formula, method, remark, result
Pm-3m AuZn(110) on I-42d CuAlSe2(110), r2SCAN+rVV10 with HSE06 band edges, this method failed a lab check: a barrier's change between two metals on one substrate, electron barrier 1.27 eV; hole barrier 1.04 eV
Co(0001)/ScPO4(100) stack, r2SCAN+rVV10 with HSE06 band edges, -, electron barrier 2.18 eV
Zn(0001) on BeAl2O4(100) (olivine structure), r2SCAN+rVV10 with HSE06 band edges, -, electron barrier 4.20 eV
Rh on O-terminated diamond(111), r2SCAN with HSE06 band edges, this method failed its lab check, electron barrier 3.85 eV; hole barrier 1.45 eV